r2SCAN run on monoclinic Cu2 Hg1 S3 Sn1 Te1 (space group Cm) finished: unit cell volume = 374.1 Å³, number of atoms in the cell = 16
r2SCAN run on cubic O2 Si1 (space group I4_132) finished: unit cell volume (36 atoms) = 944.3 Å³, volume per atom = 26.23 Å³
PBEsol run on cubic Li1 Na1 Te1 (space group F-43m) finished: unit cell volume (12 atoms) = 329.3 Å³
r2SCAN+rVV10 run on L10 MnPd (space group P4/mmm) finished: unit cell volume = 29.08 Å³, number of formula units Z = 1
r2SCAN run on W2IrRh5 (space group Amm2) finished: unit cell volume = 225.7 Å³, number of atoms in the cell = 16
r2SCAN+U+rVV10 run on hexagonal Br3 Cs1 Ni1 (space group P6_3/mmc) finished: unit cell volume = 299.4 Å³, number of atoms in the cell = 10
PET-OMat-S (machine-learned potential) run on ZrW2TaSi4 (space group C2/m) finished: unit cell volume (16 atoms) = 254.2 Å³
OFR2 run on orthorhombic Ge1 Lu2 Pd2 (space group Immm) finished: unit cell volume (10 atoms) = 191.5 Å³
HSE06 run on La2O3 (space group Pnma) finished: unit cell volume = 315.3 Å³, number of formula units Z = 4, volume per atom = 15.77 Å³
PBEsol run on rhombohedral Rb1 S2 Sc1 (space group R-3m) finished: unit cell volume (hexagonal axes, Z = 3) = 282.1 Å³
LDA run on rhombohedral As1 F6 Tl1 (space group R-3m) finished: unit cell volume (hexagonal axes) = 335.8 Å³, number of atoms in the cell = 24
r2SCAN run on tetragonal Ag3 Sc1 (space group I4/mmm) finished: unit cell volume = 144.6 Å³, number of formula units Z = 2, volume per atom = 18.08 Å³
r2SCAN run on orthorhombic Ba1 Mg2 S3 Se1 Sr1 (space group Pmm2) finished: unit cell volume (8 atoms) = 201.9 Å³
r2SCAN+D3(BJ) run on rhombohedral Au1 I1 O2 Sr2 (space group R-3m) finished: unit cell volume (hexagonal axes) = 440.2 Å³, number of formula units Z = 3
PBE run on YAgPb (space group P-62m) finished: unit cell volume = 225.7 Å³, number of atoms in the cell = 9, volume per atom = 25.07 Å³
r2SCAN run on Sc2Cr4Ni3C3 (space group C2/c) finished: unit cell volume = 547.7 Å³, number of atoms in the cell = 48
r2SCAN run on orthorhombic Si11 Sn1 (space group C222) finished: unit cell volume = 391.3 Å³, number of formula units Z = 2
HSE06 run on cubic Sc2O3 (space group Ia-3) finished: unit cell volume (80 atoms) = 948.8 Å³
r2SCAN run on rocksalt NbC (space group Fm-3m) finished: unit cell volume (Z = 4) = 90.02 Å³
r2SCAN+D3 run on half-Heusler LuPtBi (space group F-43m) finished: unit cell volume = 285.6 Å³, number of atoms in the cell = 12, volume per atom = 23.80 Å³
PBEsol run on tetragonal Co2 Hf1 Si2 (space group I4/mmm) finished: unit cell volume = 129.6 Å³, number of formula units Z = 2
PBEsol run on monoclinic Ag2 F8 Sb1 (space group C2/m) finished: unit cell volume (Z = 2) = 340.8 Å³
r2SCAN run on rhombohedral La1 Mg2 O6 W1 (space group R3) finished: unit cell volume (hexagonal axes) = 352.1 Å³, number of formula units Z = 3, volume per atom = 11.74 Å³
PBEsol run on rhombohedral F6 Pb1 Re1 (space group R-3m) finished: unit cell volume (hexagonal axes) = 331.0 Å³, number of formula units Z = 3